Simulation summary

Holes in Cu3VTeS3 (space group R3m) was studied in r2SCAN with spin–orbit coupling (remark: The undoped crystal's own electrons and holes change the coefficient by 10 μV/K or more up to 10¹⁸ per cm³ at 900 K, and the second set's often at heavier doping and lower temperature too. Those values hang on the gap, and on giving electrons and holes the same relaxation time. r2SCAN usually makes a gap too narrow. HSE06 gives these bands a gap of 1.56 eV), where its highest power factor normalised by the relaxation time at room temperature equals 9.0 ×10¹⁰ W/(m K² s), its highest power factor normalised by the relaxation time at 600 K equals 27 ×10¹⁰ W/(m K² s) and its highest power factor normalised by the relaxation time at 900 K equals 44 ×10¹⁰ W/(m K² s).
Y3Ni2Be3Si3 (space group Imm2) was studied in r²SCAN, where its V/N equals 16 Å3/atom.
Sc$_{5}$SbTe$_{4}$ (space group I4/m, no. 87) was studied in r2SCAN+rVV10, where its net magnetization equals 0.0 μ_B/atom.
Within r²SCAN, HfTiCuAu (space group P4mm, no. 99) is found to have a G of 65.9 GPa, a Young's modulus (Y) of 172 GPa, a Poisson's ratio (μ) of 0.31, a density of 12.1 g/cm^3, a modulus of hydrostatic compression of 147 GPa and a universal anisotropy index A^U of 0.59.
The 99Ru Mössbauer parameters of CrRu$_{3}$Ga$_{2}$ (space group P4/mmm, no. 123) was studied in r²SCAN, where its ⟨δ⟩ relative to Ru metal equals -0.37 mm/s.
YFe$_{2}$ (space group I4$_{1}$/amd, no. 141) was studied in r²SCAN, where its electric field gradient V$_{zz}$ at Y equals 2.80 ×10²¹ V/m², its EFG asymmetry parameter η at the Y site equals 0.00, its electric field gradient V$_{zz}$ at Fe equals -5.42 ×10²¹ V/m² and its EFG asymmetry parameter η at the Fe site equals 0.36.
In on Zn's site in ZnSO4 (space group Pnma) (in the growth that favours it most) was studied in r2SCAN with HSE06 band edges (remark: further charges may be stable; By its imaginary polar vibration the perfect crystal would distort at 0 K, and these numbers are for the undistorted form), where its defect formation energy E^f for a mid-gap Fermi level equals 0.36 eV.
Within GGA-PBEsol, Mo2FePt9 (space group P4/mmm) (remark: doubtful) is found to have an elastic tensor component C$_{13}$ of 228.6 GPa, an elastic tensor component C$_{33}$ of 372.2 GPa, an elastic tensor component C$_{44}$ of 144.6 GPa, a largest atomic spin magnetic moment of 3.247 μB, a Hill-averaged Poisson ratio of 0.324 and a longitudinal sound speed in the polycrystalline material of 4.762 km s⁻¹.
Within r2SCAN+rVV10, Sr$_{2}$ZnBiN (space group P2$_{1}$/m, no. 11) is found to have an electron effective mass m* of 0.76 m_e.
Within r²SCAN, InAlPSb (space group Pmm2, no. 25) (at 1 GPa) is found to have a min. optical phonon freq. at Γ (imag. as negative) of 68.11 cm^-1, an average κ$_{L}$ at room temperature of 23.44 W/mK and an isotropic average of the lattice thermal conductivity tensor at room temperature in the absence of isotopic disorder of 23.67 W/mK.
Within PET-MAD-S 1.6+D3(BJ) (machine-learned potential), FrLuS$_{2}$ (space group P6$_{3}$/mmc, no. 194) is found to have a min. optical phonon freq. at Γ (imag. as negative) of 28.77 cm^-1.
Cs2RbK3TeS2Se3 (space group P1) was studied in HSE, where its density equals 3.112 g/cm^3, its average nearest-neighbor distance ⟨d$_{NN}$⟩ equals 2.894 angstrom, its a-axis lattice constant equals 8.331 angstrom, its lattice parameter b equals 8.341 angstrom, its length of lattice vector c equals 8.391 angstrom and its average distance between Rb and its 12 nearest neighbours equals 4.067 angstrom.